Computed values

Formula & Symmetry & Theory & Magnetic moment per formula unit [μB] \\
\hline
Li5TlO3 & P3m1 & r2SCANh & 0.00 \\
FePd₃ & R3̄m & DFT (PBEsol) & 3.81 \\
VW₆Mo₂As & P4/nmm & r2SCAN meta-GGA & 0.00 \\
LiBa₃Pu₂O₉ & P1 & r2SCAN+U & 0.00 \\
BeF2 & P-62c & r2SCAN+rVV10 & 0.00 \\
Cu₂ZnAs₂ & I4/mmm & r2SCAN+rVV10 & 0.00 \\
PbS₂O₇ (lead pyrosulfate) & C2/c & r2SCAN+rVV10 & 0.00 \\
RhPdBe2 & Cmcm & r2SCAN meta-GGA & 0.00 \\
NaCeNiSe₃ & P2₁/m & r2SCAN+rVV10 & 2.20 \\
RbKBa₅MgFe₄W₂O₁₉ & P6₃mc & r2SCAN meta-GGA & 0.00 \\
CuUCl₅ & C2/c & r2SCAN+U & 2.00 \\
Eu₂RuH₆ & Fm3̄m & r2SCAN meta-GGA & 14.00 \\